DFT (PBEsol) run on PuRu (Pm-3m), +2.4% axial strain along [110] at fixed cross-section (remark: doubtful) finished: frequency of the lowest Γ-point optical mode (negative values denote imaginary frequencies) = 115.4 cm-1
DFT-LDA run on Pb5SnTe6 (P-31m) finished: frequency of the lowest Γ-point optical mode (negative values denote imaginary frequencies) = 36.25 cm-1
WC run on AsHgLiMg (F-43m) finished: frequency of the lowest Γ-point optical mode (negative values denote imaginary frequencies) = 78.29 cm-1
DFT (r2SCAN) run on AlB4N5 (I-4m2), biaxially strained by -2.25% in the (001) plane finished: frequency of the lowest Γ-point optical mode (negative values denote imaginary frequencies) = 249.3 cm-1, mean electronic dielectric constant ε_∞ = 4.524, directionally averaged long-wavelength refractive index = 2.127, double refraction (n_e − n_o) = 0.037